Compound; Symmetry; Case; Functional; Median free path (heat carriers) [nm]; Median speed (heat carriers) [km/s]; Median lifetime (heat carriers) [ps]
Cr3Pt; Pm-3n, cubic; 600 K; r2SCAN; 21; 2.4; 9.0
CsPO2S; P-1, triclinic; 300 K; r2SCAN+rVV10; 9.4; 1.5; 5.6
beta-GaS; P63/mmc; at 600 K; r2SCAN+rVV10; 63; 2.6; 19
D03 TaW3; -; 600 K; r2SCAN; 75; 2.5; 27
MgBeTe2; Pmn21, orthorhombic; 300 K; r2SCAN+rVV10; 98; 2.0; 50
1T'-MoTe2; -; 300 K; r2SCAN+rVV10; 58; 2.2; 23
MnSc2Se4; C2/m, monoclinic; 600 K; r2SCAN; 6.7; 2.3; 2.8
alpha-MoSi2; -; 600 K; r2SCAN; 21; 4.0; 5.2
Y3SbO3; C2/m; at 300 K; r2SCAN; 20; 2.7; 7.4
A-type Pr2O3; P-3m1; at 300 K; r2SCAN; 15; 3.1; 5.1
Ag3TaTe4; P-43m, cubic; 300 K; r2SCAN+rVV10; 92; 1.1; 70
MgGa2Se2S2; R-3m, rhombohedral; 300 K; r2SCAN+rVV10; 75; 2.4; 30